compound & symmetry & method & result \\
\hline
orthorhombic Y₃ScP₄ & Cmmm & DFT (r2SCAN) & Y 4d partial density of states at the Fermi level per eV per Y atom 0.079; Sc 3d partial density of states at the Fermi level per eV per Sc atom 0.082; P 3p partial density of states at the Fermi level per eV per P atom 0.074 \\
orthorhombic Ba₂MgIr₂Ga & Ibam & DFT (r2SCAN) & Ba 5d partial density of states at the Fermi level per eV per Ba atom 0.32; Ir 5d partial density of states at the Fermi level per eV per Ir atom 0.29; Ga 4s partial density of states at the Fermi level per eV per Ga atom 0.055; Ga 4p partial density of states at the Fermi level per eV per Ga atom 0.19 \\
monoclinic Cs₃PaNp₂Se₆ & C2/m & r2SCAN+rVV10 & Pa 6d partial density of states at the Fermi level per eV per Pa atom 0.42; Pa 5f partial density of states at the Fermi level per eV per Pa atom 2.36; Np 6d partial density of states at the Fermi level per eV per Np atom 0.79; Np 5f partial density of states at the Fermi level per eV per Np atom 0.17; Se 4p partial density of states at the Fermi level per eV per Se atom 0.045 \\
monoclinic NbVSb₄ & Cm & DFT (r2SCAN) & Nb 4d partial density of states at the Fermi level per eV per Nb atom 0.28; V 3d partial density of states at the Fermi level per eV per V atom 0.42; Sb 5s partial density of states at the Fermi level per eV per Sb atom 0.007; Sb 5p partial density of states at the Fermi level per eV per Sb atom 0.050 \\
tetragonal Sr₂Au₄SnSb₃ & P-4m2 & r2SCAN+rVV10 & Sr 4d partial density of states at the Fermi level per eV per Sr atom 0.23; Au 5d partial density of states at the Fermi level per eV per Au atom 0.12; Sn 5s partial density of states at the Fermi level per eV per Sn atom 0.065; Sn 5p partial density of states at the Fermi level per eV per Sn atom 0.50; Sb 5s partial density of states at the Fermi level per eV per Sb atom 0.026; Sb 5p partial density of states at the Fermi level per eV per Sb atom 0.46 \\
Mg2Pd3Cu & P4/mmm & DFT (r2SCAN) & Pd 4d partial density of states at the Fermi level per eV per Pd atom 0.16; Cu 3d partial density of states at the Fermi level per eV per Cu atom 0.11 \\
orthorhombic NiPt & Pmc2₁ & DFT (r2SCAN) & Ni 3d partial density of states at the Fermi level per eV per Ni atom 1.17; Pt 5d partial density of states at the Fermi level per eV per Pt atom 0.65 \\
Y2Ir2Si & C2/c & DFT (r2SCAN) & Y 4d partial density of states at the Fermi level per eV per Y atom 0.84; Ir 5d partial density of states at the Fermi level per eV per Ir atom 0.37; Si 3p partial density of states at the Fermi level per eV per Si atom 0.37 \\
tetragonal TiTaCrRu & P4mm & DFT (r2SCAN) & Ti 3d partial density of states at the Fermi level per eV per Ti atom 0.39; Ta 5d partial density of states at the Fermi level per eV per Ta atom 0.29; Cr 3d partial density of states at the Fermi level per eV per Cr atom 0.66; Ru 4d partial density of states at the Fermi level per eV per Ru atom 0.21 \\
tetragonal Ca₂Ni₃RuGe₄ & P-4m2 & DFT (r2SCAN) & Ca 3d partial density of states at the Fermi level per eV per Ca atom 0.30; Ni 3d partial density of states at the Fermi level per eV per Ni atom 0.39; Ru 4d partial density of states at the Fermi level per eV per Ru atom 0.55; Ge 4s partial density of states at the Fermi level per eV per Ge atom 0.035; Ge 4p partial density of states at the Fermi level per eV per Ge atom 0.31 \\
rhombohedral Y₈SiAs₃Te₄ & R-3m & r2SCAN+rVV10 & Y 4d partial density of states at the Fermi level per eV per Y atom 0.58; Si 3p partial density of states at the Fermi level per eV per Si atom 0.094; As 4s partial density of states at the Fermi level per eV per As atom 0.003; As 4p partial density of states at the Fermi level per eV per As atom 0.063; Te 5s partial density of states at the Fermi level per eV per Te atom 0.003; Te 5p partial density of states at the Fermi level per eV per Te atom 0.079 \\
Hf3Mo2Pt & P-3m1 & DFT (r2SCAN) & Hf 5d partial density of states at the Fermi level per eV per Hf atom 0.42; Mo 4d partial density of states at the Fermi level per eV per Mo atom 1.11; Pt 5d partial density of states at the Fermi level per eV per Pt atom 0.16 \\